When trigonal GeTa4C4Sn [No. 156] is calculated with r²SCAN, the conventional cell volume is 158.9 Å³, the number of atoms in the cell is 10 and the volume per atom is 15.89 Å³.
When LaLu3Cr4C2Si4 [Amm2] is calculated with PET-OMat-S (machine-learned potential), the conventional cell volume (28 atoms) is 454.8 Å³.